DFT results

monoclinic hafnium titanium nitride (HfTiN2) (space group C2/m, #12), (31-1) surface plane, slab: large / r²SCAN / adsorption energy of CO by r2SCAN -0.926 eV
rhombohedral MgSiO3 (space group R32, #155), P = 6 GPa / BLYP / calculated band gap 5.70 eV; vs expt.: MgSiO3 (enstatite, Pbca) at ambient pressure: band gap 8.8 eV (300 K, normal-incidence specular reflectance)
monoclinic sodium gallium arsenide (NaGaAs) (space group C2/m, #12), neutral Ga on the As site (Ga_{As}), 36-site supercell / r²SCAN (remark: doubtful) / net spin moment of the cell 0.334 μB / largest spin moment on one atom 0.044 μB
pyrochlore Ru2In2O7 / r²SCAN / energy of formation -1.44 eV/atom
rhombohedral gold chromium selenide (AuCrSe2) (space group R3m, #160) / r²SCAN / volume 21.0 Å³/atom
HfCu5Zn7 (space group Imm2) / r²SCAN / permittivity at 633 nm (ε1) -15 / permittivity at 633 nm (ε2) 15
triclinic cerium gallium tin chloride (CeGaSn2Cl8) (space group P-1, #2) / HSE06 / calculated least direct gap 4.10 eV
cubic magnesium zirconium nitride (MgZr3N4) (space group Pm-3m, #221) / r²SCAN / phonon-limited resistivity at 300 K 16.8 μΩ cm
La2AgSb4 (space group P-4m2) / r²SCAN+rVV10 / electrons per atom (filled shells, La 5d) 2.2 / band centre from the Fermi level (filled shells, La 5d) -2.28 eV / electrons per atom (filled shells, La 4f) 0.2 / band centre from the Fermi level (filled shells, La 4f) -1.23 eV / electrons per atom (filled shells, Ag 4d) 9.7 / band centre from the Fermi level (filled shells, Ag 4d) -5.13 eV
orthorhombic lanthanum copper germanide (La2CuGe6) (space group Amm2, #38) / r²SCAN / field gradient Vzz (Cu) -1.26 ×10²¹ V/m² / field gradient's asymmetry (Cu) 0.54 / quadrupole coupling size (Cu) 6.72 MHz / highest NQR line (Cu) 3.52 MHz
Ba3InBi3 (space group Cmce) / r²SCAN+rVV10 / bulk modulus 30 GPa
SrFeZnGa2 (space group P4/mmm) / r²SCAN / colour CIELAB (L*) 78 / colour CIELAB (a*) 2 / colour CIELAB (b*) 2 / colour CIELAB (C*) 3
trigonal Hf16CsC12Sb8 (space group P-3m1, #164) / r²SCAN+rVV10 / mean surface energy of the equilibrium shape 0.54 J/m² / share of the equilibrium shape on its main form of face 73 % / flatness of the equilibrium shape 5.91 / elongation of the equilibrium shape 1 / sphericity of the equilibrium shape 0.56 / formation energy of a 5 nm particle -0.788 eV per atom
tetragonal Ga3P2As (space group I-4m2, #119), (001) in-plane biaxial strain of -1% / r²SCAN / strain normal to the (001) plane 0.859 %
RbLi2AsS4 (space group I-42m) / r²SCAN shifted to the HSE06 gap / refractive index at long wavelengths 2.05 / electronic permittivity 4.19 / refractive index at 589 nm 2.12 / birefringence at long wavelengths 0.022 / birefringence at 589 nm 0.026 / Abbe number 19
CoAl(110) on Nb2C(01−11) (anti-CdI2 structure) / r²SCAN+rVV10 / work of separation 3.56 J/m² / work of adhesion (at most twice the metal's surface energy) 3.56 J/m² / contact angle 71 degrees / spacing 2.02 Å